V₂Mo₂O₁₁ in P1̄ by HSE06 => calculated band gap 2.65 eV
antifluorite sodium oxide by HSE06+D3 => calculated band gap 3.81 eV
CsRbI₃ in Cm by r2SCAN+rVV10 => calculated band gap 0.00 eV
TaTiMo₂ in Fm3̄m by PBE+SOC => calculated band gap 0.00 eV
Bi₂Sn₂TeCl₅ in R3̄m by r2SCAN+rVV10 => calculated band gap 0.00 eV
aluminum tantalate(010) in Pbcn, 17.1 Å thick layer by PBE0@PBE => calculated band gap 5.87 eV
RbLiSiF₆ in P312 by HSE06 => calculated band gap 9.31 eV
Ta2O5 in I41/amd by r2SCAN => calculated band gap 2.81 eV; vs measured: Ta2O5 (phase not stated): band gap 3.9 eV
Sr₃BeO₄ in R3̄c by DD-r2SCANH with spin-orbit coupling => calculated band gap 6.25 eV
CaB2C2 in I4/mcm by HSE06 => calculated band gap 1.00 eV
NaCaAs in F4̄3m by DD-r2SCANH with spin-orbit coupling => calculated band gap 2.88 eV
PtBS₃ in R3̄ by r2SCAN => calculated band gap 0.82 eV
Cs2NaTiF6 in Fm-3m by r2SCAN => calculated band gap 0.94 eV
Ti₃Fe₁₀Si₇ in I4/mmm by r2SCAN => calculated band gap 0.00 eV
CuCdI₃ in P3̄1m by DD-r2SCANH with spin-orbit coupling => calculated band gap 2.85 eV
AgHg2Te2I in Imm2 by HSE06+D3 => calculated band gap 0.66 eV